DFT results

compound & symmetry & theory & magnetic moment per formula unit [μB] \\
\hline
AuAlSe2 & Ibam & DFT (r2SCAN) & 0.00 \\